Simulation summary

When rock-salt LaAs (Fm-3m) is calculated with MACE-MPA-0 (machine-learned potential), the cell volume V (8 atoms) is 238.7 Å³.
When RuTiCN (No. 186) is calculated with DFT (r2SCAN), the cell volume V is 85.30 Å³, the number of formula units Z is 2 and the volume per atom is 10.66 Å³.
We ran r2SCAN+rVV10 on BiSnCl5 (No. 14) and found that its cell volume V (Z = 4) is 741.4 Å³.
When Zr2Ti3WC6 (No. 123) is calculated with PET-MAD-S 1.6 (machine-learned potential), the cell volume V is 135.0 Å³ and the number of atoms in the cell is 12.
We ran EAM (force field) on Co2Pd2Cu3 (No. 44) and found that its cell volume V (14 atoms) is 177.1 Å³.
We ran DFT (r2SCAN) on K2IrClF5 (No. 63) and found that its cell volume V (36 atoms) is 660.6 Å³.
We ran hybrid DFT (HSE06) on Fr4ZnP2 (No. 166) and found that its cell volume V (hexagonal axes) is 959.2 Å³ and its number of formula units Z is 3.
We ran hybrid DFT (HSE06) on Hf2MoPt (Fm-3m) and found that its cell volume V (16 atoms) is 285.1 Å³ and its volume per atom is 17.82 Å³.
When Sr3VN3 (No. 63) is calculated with DFT (r2SCAN), the cell volume V is 525.2 Å³, the number of atoms in the cell is 28 and the volume per atom is 18.76 Å³.
We ran PET-OMAD-S (machine-learned potential) on Ga5PSb4 (No. 160) and found that its cell volume V (hexagonal axes) is 801.9 Å³ and its number of atoms in the cell is 30.
When CsNa2F3 (No. 71) is calculated with DFT-PBEsol, the cell volume V (Z = 2) is 207.4 Å³.
We ran DFT (LDA) on WTiSi (No. 63) and found that its cell volume V is 174.5 Å³ and its number of atoms in the cell is 12.
We ran DFT-PBEsol on HfZrCrMo3 (No. 160) and found that its cell volume V (hexagonal axes, 18 atoms) is 303.9 Å³ and its volume per atom is 16.89 Å³.
We ran HSE06+D3 on In7GaAs8 (No. 216) and found that its cell volume V is 1704 Å³ and its number of atoms in the cell is 64.
When SrCu2O2 (I41/amd) is calculated with r2SCAN+rVV10, the cell volume V is 287.0 Å³, the number of formula units Z is 4 and the volume per atom is 14.35 Å³.
We ran DFT-PBE on Pt6InAs (No. 123) and found that its cell volume V is 130.3 Å³ and its number of formula units Z is 1.
When Cd2MgS2Se (No. 156) is calculated with DFT-PBE, the cell volume V (Z = 1) is 157.9 Å³ and the volume per atom is 26.32 Å³.
When Pd6AuLi (No. 123) is calculated with r2SCAN+SOC, the cell volume V (8 atoms) is 119.0 Å³.
When Cd2Zn3STe4 (No. 160) is calculated with Stillinger-Weber (force field), the cell volume V (hexagonal axes) is 852.8 Å³ and the number of formula units Z is 3.
We ran MS2 on cubic TlMnCl3 and found that its cell volume V is 124.2 Å³ and its number of atoms in the cell is 5.
When Cs3KPt2H4 (P-4m2) is calculated with DFT-PBEsol, the cell volume V is 277.1 Å³ and the number of formula units Z is 1.
When CuAl6 (No. 12) is calculated with DFT-PBE, the cell volume V is 220.4 Å³, the number of atoms in the cell is 14 and the volume per atom is 15.74 Å³.
We ran revPBE0 on MgCdTe2 (Cm) and found that its cell volume V is 563.2 Å³, its number of formula units Z is 4 and its volume per atom is 35.20 Å³.
We ran DFT-PBEsol on SnSi5P8 (No. 6) (remark: doubtful: the cells may differ in a second way, such as a distortion that only some of them made, so their differences needn't come from the stated change) and found that its cell volume V (14 atoms) is 310.3 Å³.